Tl4CePu3S8 (R-3m, No. 166) by r²SCAN+rVV10 -> energy above hull 0.0 meV/atom, cohesive energy 4.65 eV/atom, density 7.43 g/cm³
Ga4GeSb2Se (I-42m, No. 121) by r²SCAN+rVV10 -> vibrational free energy (50 K) 28 meV/atom, vibrational free energy (100 K) 23 meV/atom, vibrational free energy (200 K) 1 meV/atom, vibrational free energy (298 K) -32 meV/atom, vibrational free energy (600 K) -176 meV/atom, vibrational free energy (1000 K) -427 meV/atom
Cd0.5625Mg0.4375S0.375Se0.625/Hg0.3125Zn0.25Cd0.4375S, strained to InP (001) by HSE06+SOC -> electron barrier from the first layer into the second -0.621 eV, hole barrier from the first layer into the second -0.242 eV, calculated first layer's gap 2.41 eV, calculated second layer's gap 1.55 eV
Sc4BiSe2 (Cmcm) by DFT-r2SCAN -> interband ε2 (3 eV) 9.6, interband ε2 (5 eV) 7.2
Sc6In2N (Fm-3m, No. 225) by DFT-r2SCAN -> interband ε2 (3 eV) 10, interband ε2 (5 eV) 12
Bi2O2S (P-3m1), +2% biaxial strain in the (0001) plane by DFT-r2SCAN -> lowest optical phonon at the zone centre (negative if imaginary) 61.76 cm⁻¹
a-Al0.69Y0.31O1.5 by r²SCAN+rVV10 (remark: a learned potential made the glass) -> Cahill-Pohl minimum thermal conductivity at 300 K 1.2 W/(m K), Cahill-Pohl minimum thermal conductivity at high temperature 1.4 W/(m K), longitudinal speed of sound 6.47 km/s, transverse speed of sound 3.44 km/s
B2 PuRu by DFT-r2SCAN -> nearest neighbours (Pu–Ru) 2.94 Å